PBEsol predicts that Au1 Hf1 in P4/nmm, no. 129 has a unit cell volume of 75.36 Å³ and a number of atoms in the cell of 4.
r2SCAN predicts that H1 K2 P1 Zn1 in P21/m, no. 11 has a volume of the unit cell of 242.8 Å³ and a number of formula units Z of 2.
PBE predicts that Cu1 In1 Pd1 in P3m1, no. 156 has a volume of the conventional unit cell (Z = 1) of 48.66 Å³.
r2SCAN gives Sr2MnRh3As4 in P-4m2 a unit-cell volume (Z = 1) of 192.1 Å³.
PBEsol predicts that Cs4RbCuSb2 in R-3m has a volume of the conventional unit cell (hexagonal axes, 24 atoms) of 1009 Å³.
vdW-DF-cx predicts that Co2 Fe1 La1 in R-3m, no. 166 has a unit cell volume (hexagonal axes) of 201.5 Å³, a number of atoms in the cell of 12 and a volume per atom of 16.79 Å³.
PET-OMat-S (machine-learned potential) gives zinc-blende InSb in F-43m a cell volume V (Z = 4) of 291.8 Å³.
r2SCAN gives B1 Ba3 O3 P1 in P63/mmc, no. 194 a cell volume V of 358.6 Å³ and a number of formula units Z of 2.
PBEsol gives RaCd2P2 in P-3m1 a unit cell volume of 128.5 Å³ and a number of formula units Z of 1.
r2SCAN gives Pt2 Sn1 Ti1 in Cmcm, no. 63 a volume of the unit cell (16 atoms) of 280.5 Å³.
r²SCAN+D4 gives Cl6 I3 P1 in P1, no. 1 a cell volume (10 atoms) of 348.0 Å³.
MACE-MPA-0 (machine-learned potential) gives Ba1 In2 O6 Sc1 in R-3, no. 148 a unit cell volume (hexagonal axes) of 485.8 Å³ and a number of formula units Z of 3.
r2SCAN gives B2 Mo1 Ni1 in Pnma, no. 62 a volume of the conventional unit cell (16 atoms) of 147.6 Å³.
PBE gives A15 Nb3Pb in Pm-3n, no. 223 a volume of the unit cell (8 atoms) of 155.0 Å³ and a volume per atom of 19.37 Å³.
r2SCAN predicts that Fe2 Pt1 in I4/mmm, no. 139 has a volume of the conventional unit cell (Z = 2) of 79.38 Å³.
r2SCAN gives Cl6 Ir1 Mn1 in Fm-3m, no. 225 a volume of the conventional unit cell of 885.8 Å³ and a number of atoms in the cell of 32.
HSE06 predicts that Ca2MgAl2Se6 in P1 has a cell volume (Z = 1) of 330.4 Å³ and a volume per atom of 30.04 Å³.
RPBE gives Cd4SSeTe2 in Pm a cell volume (8 atoms) of 265.3 Å³.
r2SCAN gives Zr2Ti2MoC4 in Cm a conventional cell volume (Z = 2) of 225.9 Å³.
MACE-MPA-0 (machine-learned potential) gives NaAgLi2ZrO4 in Cm a cell volume (18 atoms) of 231.2 Å³.
MACE-MPA-0 (machine-learned potential) gives cubic KNbO3 a volume of the unit cell of 66.77 Å³, a number of formula units Z of 1 and a volume per atom of 13.35 Å³.
r2SCAN predicts that Ba3 Pd1 Sr6 in P-1, no. 2 has a cell volume of 1089 Å³ and a number of formula units Z of 2.
HSE06 gives Au3 Mg2 Pd1 Zn10 in Cm, no. 8 a unit cell volume (Z = 2) of 523.4 Å³ and a volume per atom of 16.36 Å³.
PBEsol gives Cd3 Fe2 Ru1 in P4/mmm, no. 123 a unit cell volume (Z = 1) of 93.08 Å³.